DFT results

r2SCAN+rVV10 run on IrO(Se2O5)(SeO3) in Cc finished: Js = 0.065 T
r²SCAN run on rhombohedral CaNi3 in R-3m, No. 166 finished: Js = 0.22 T, electron spin polarisation at εF = -53 %
r²SCAN run on monoclinic K2Li2SrF7 in C2/m, No. 12 finished: Js = 0.074 T
r²SCAN run on YSc2Ga2 in P4/mbm finished: Js = 0.015 T, electron spin polarisation at εF = -11 %
r²SCAN run on monoclinic La4CAs in C2/c, No. 15 finished: Js = 0.053 T, electron spin polarisation at εF = 5 %
r2SCAN+U+rVV10 run on monoclinic K2AgMnBr6 in P21/c, No. 14 finished: Js = 0.16 T, electron spin polarisation at εF = 100 %
r2SCAN+U run on Ruddlesden-Popper Sr2CoO4 finished: Js = 0.38 T, electron spin polarisation at εF = 100 %
r2SCAN+rVV10 run on C8H12CuN6O6S2 in P21/c finished: Js = 0.032 T
r2SCAN+rVV10 run on monoclinic AgMnSnTe3 in P21/m, No. 11 finished: Js = 0.29 T, electron spin polarisation at εF = 53 %
r²SCAN run on La5Ag2Sn in I4/mcm finished: Js = 0.053 T, electron spin polarisation at εF = -2 %
r²SCAN run on monoclinic La3PtGe3 in C2/m, No. 12 finished: Js = 0.057 T, electron spin polarisation at εF = -22 %
r²SCAN run on tetragonal NiRh5Ga4 in P4/mmm, No. 123 finished: Js = 0.15 T, electron spin polarisation at εF = -49 %
r²SCAN run on trigonal Ti3FeCo2 in P-3m1, No. 164 finished: Js = 0.27 T, electron spin polarisation at εF = 60 %
r2SCAN+U run on orthorhombic Mg2Mn3O8 in Pmn21, No. 31 finished: Js = 0.79 T
r²SCAN run on Pu2TeF4 in R-3m finished: Js = 0.97 T, electron spin polarisation at εF = 100 %
r²SCAN run on orthorhombic GdMnB4 in Pbam, No. 55 finished: Js = 1.00 T, electron spin polarisation at εF = -26 %